O vacancy in amorphous ZrSiO4 (mean over sites) was studied in DFT-HSE06 (remark: this method failed its lab check; a learned potential made the glass; only 3 of 6 sites gave a value), where its effective correlation energy U (charge 0) equals 1.53 eV and its effective correlation energy U (charge -1) equals 0.31 eV. Within DFT-HSE06, Nb on Ti's site in amorphous SrTiO3 (mean over sites) (remark: this method failed its lab check; a learned potential made the glass; only 2 of 6 sites gave a value) is found to have an effective correlation energy U (charge 0) of 0.31 eV. The point defect Ge_{La} in a-La–Al–O (20 at.% La, 20 at.% Al and 60 at.% O) (average over sites) was studied in DFT-HSE06 (remark: this method failed its lab check; a learned potential made the glass), where its effective correlation energy U (charge 0) equals -1.31 eV. Within DFT-HSE06, the point defect C_{O} in a-Si–N–O (36.4 at.% Si, 18.2 at.% N and 45.5 at.% O) (average over sites) (remark: this method failed its lab check in oxides; a learned potential made the glass; HSE06 spreads holes too much in silica) is found to have an effective correlation energy U (charge +1) of 1.12 eV, an effective correlation energy U (charge 0) of 1.03 eV and an effective correlation energy U (charge -1) of 1.24 eV.